Crystal, Space group, Functional, Result
BaZnAsO, #164, r2SCAN, N_5d(EF) of Ba in states/(eV·Ba atom) 0.002; N_3d(EF) of Zn in states/(eV·Zn atom) 0.002; N_4s(EF) of As in states/(eV·As atom) 0.001; N_4p(EF) of As in states/(eV·As atom) 0.057; N_2p(EF) of O in states/(eV·O atom) 0.003
NiGeTe, #14, r2SCAN, N_3d(EF) of Ni in states/(eV·Ni atom) 0.26; N_4s(EF) of Ge in states/(eV·Ge atom) 0.056; N_4p(EF) of Ge in states/(eV·Ge atom) 0.12; N_5s(EF) of Te in states/(eV·Te atom) 0.021; N_5p(EF) of Te in states/(eV·Te atom) 0.21